silicon-III, at a temperature of 300 K / r2SCAN (remark: metallic, and in good metals electrons carry most of the heat; the lattice part leaves out scattering by electrons, so may be too high) / isotopically pure κ_ph 37 W/mK / heat capacity at constant volume (C_v) 1.84 MJ/(m³ K) / heat-capacity-weighted anharmonic linewidth-to-frequency ratio in percent 0.42 / cubic anharmonicity of the forces at classical thermal amplitudes as a percentage of the harmonic term 17